Computed values

r2SCAN+rVV10 predicts that Ra$_{2}$BaI$_{6}$ (space group P$\bar{3}$m1) has a net magnetic moment of 0.00 μB per formula unit.
r2SCANh predicts that S32TcTi15 (space group Cm, No. 8) (remark: the magnetic order is undecided) has a total magnetic moment per formula unit of 3.00 μB.
r2SCAN+rVV10 predicts that SnMoN$_{2}$ (space group Pca2$_{1}$) has a net magnetic moment of 0.00 μB/formula unit.
HSE gives MnFe$_{8}$ (space group I4/mmm) a magnetic moment of 25.39 μB per formula unit.
r²SCAN gives Ag$_{16}$Cd$_{7}$TcSi$_{8}$Te$_{8}$Se$_{24}$ (space group Cm) a total magnetic moment of 0.00 μB per formula unit.
HSE predicts that MgBe$_{2}$H$_{6}$ (space group C2/m) has a net magnetic moment of 0.00 μB per formula unit.
r²SCAN predicts that TaNi$_{8}$ (space group I4/mmm) has a net magnetic moment per formula unit of 2.53 μB.
GGA-PBEsol predicts that TbAl$_{4}$ (space group Imma) (remark: other calculations of this phase find no net moment) has a magnetic moment per formula unit of 5.78 μB.
GGA-PBEsol predicts that Fe2Co2PtNi (space group Amm2) (remark: another spin order may be lower) has a total magnetic moment of 9.74 μB/formula unit.
r2SCAN+rVV10 gives Bi2S3 (space group R-3m) a magnetic moment of 0.00 μB/formula unit.
r²SCAN predicts that BaGe6N8 (space group Imm2) has a magnetic moment of 0.00 μB per formula unit.
r²SCAN predicts that Co$_{4}$Ni$_{8}$Rh (space group C2/m) has a magnetic moment per formula unit of 14.44 μB.
r2SCAN+rVV10 predicts that SnBrF (space group P4/nmm) has a total magnetic moment per formula unit of 0.00 μB.
HSE06+D3(BJ) gives V$_{3}$S$_{2}$Se$_{3}$Te (space group Cm) (remark: another spin order may be lower) a magnetic moment per formula unit of 3.00 μB.
r²SCAN gives Ce$_{2}$FeRu$_{3}$ (space group R$\bar{3}$m) a total magnetic moment of 0.00 μB per formula unit.
r²SCAN predicts that TlIF$_{6}$ (space group R$\bar{3}$m) has a total spin moment per formula unit of 0.00 μB.
r²SCAN predicts that CaPtIrO6 (space group P-31c) has a net magnetic moment of 0.00 μB per formula unit.
r²SCAN gives Sr$_{2}$Rh$_{3}$As$_{3}$ (space group Immm) a total spin moment of 0.00 μB per formula unit.
DFT-LDA gives RbLiIrCl$_{6}$ (space group P312) a net magnetic moment of 0.92 μB per formula unit.
r2SCAN+rVV10 gives ZnTe (space group P4$_{2}$/mnm) a magnetic moment of 0.00 μB/formula unit.
r2SCAN+rVV10 predicts that Ag$_{16}$Sn$_{7}$TaTe$_{8}$S$_{16}$ (space group P1) has a total spin moment of 0.00 μB per formula unit.
GGA-PBEsol predicts that CdNi$_{2}$O$_{4}$ (space group Fd$\bar{3}$m) (remark: another spin order may be lower) has a magnetic moment of 1.98 μB per formula unit.
r2SCAN+rVV10 predicts that Na$_{2}$ScInS$_{4}$ (space group R$\bar{3}$m) has a magnetic moment per formula unit of 0.00 μB.
r²SCAN predicts that ScCo$_{4}$Zn$_{8}$ (space group I4/mmm) has a total magnetic moment of 5.75 μB per formula unit.